Simulation summary

Y2Ni3PdSi4 (P-4m2, No. 115) by r2SCAN -> number of electrons in occupied 4d states per Y atom 2.3, DOS-weighted average of E − EF over occupied Y 4d states -2.88 eV, number of electrons in occupied 3d states per Ni atom 8.9, DOS-weighted average of E − EF over occupied Ni 3d states -2.44 eV, number of electrons in occupied 4d states per Pd atom 9.2, DOS-weighted average of E − EF over occupied Pd 4d states -4.29 eV
Ta3W2Ir (P4/mmm, No. 123) by r2SCAN -> number of electrons in occupied 5d states per Ta atom 3.9, DOS-weighted average of E − EF over occupied Ta 5d states -2.88 eV, number of electrons in occupied 5d states per W atom 5.1, DOS-weighted average of E − EF over occupied W 5d states -2.38 eV, number of electrons in occupied 5d states per Ir atom 7.9, DOS-weighted average of E − EF over occupied Ir 5d states -3.90 eV
Sc3AsS (Pnma, No. 62) by r2SCAN -> number of electrons in occupied 3d states per Sc atom 2.0, DOS-weighted average of E − EF over occupied Sc 3d states -2.15 eV, number of electrons in occupied 4s states per As atom 1.5, DOS-weighted average of E − EF over occupied As 4s states -11.69 eV, number of electrons in occupied 4p states per As atom 4.1, DOS-weighted average of E − EF over occupied As 4p states -3.61 eV
Hf3Te2 (I4/mmm, No. 139) by r²SCAN+rVV10 -> number of electrons in occupied 5d states per Hf atom 3.1, DOS-weighted average of E − EF over occupied Hf 5d states -1.93 eV, number of electrons in occupied 5s states per Te atom 1.7, DOS-weighted average of E − EF over occupied Te 5s states -12.17 eV, number of electrons in occupied 5p states per Te atom 4.3, DOS-weighted average of E − EF over occupied Te 5p states -3.78 eV